Computed values

compound & space group & method & smallest cell that fits InP(001) within 2% [Å²] & strain at the best simple match to InP(001) [%] \\
\hline
Fe$_{3}$MnSi$_{4}$ & R3 & r2SCAN & 157 & 6.9 \\